Crystal  Space group  Theory  Result
Er1 Li3 Te6 Y2  C2/m, #12  r²SCAN+rVV10  unit cell volume 677.0 Å³; number of formula units Z 2; volume per atom 28.21 Å³
ordered Mg₀.₇₅Zn₀.₂₅S  P4̄3m, #215  DFT-r2SCAN  unit cell volume 175.0 Å³; number of atoms in the cell 8; volume per atom 21.88 Å³